Computed values

Within r²SCAN+rVV10, Ba4Si3Br2 (P21/c) is found to have a B_0 of 34 GPa. Al2In2PSb3 (R3m) was studied in DFT-HSE06, where its B_0 equals 54 GPa. Within r²SCAN+rVV10, Ti5O2 (C2/m) is found to have a B_0 of 183 GPa. Fe8Co2Ge (C2/m) was studied in DFT-r2SCAN, where its B_0 equals 174 GPa. ordered SrTe0.25S0.75 (R-3m) was studied in r²SCAN+rVV10, where its B_0 equals 49 GPa. BiSrBaF (P4/nmm) was studied in PET-MAD-S 1.6 (machine-learned potential), where its B_0 equals 29 GPa. Within DFT-r2SCAN, La4IrIn2 (C2/m) is found to have a B_0 of 46 GPa. Within DFT-r2SCAN, AlZrMgLi (F-43m) is found to have a B_0 of 60 GPa.